Calculated properties

At the DFT-r2SCAN level, CaPd2F8 (C2/m) (remark: has imaginary modes) shows a most imaginary phonon frequency of -21 cm-1, a highest phonon frequency of 651 cm-1 and a highest longitudinal phonon frequency at gamma of 650 cm-1.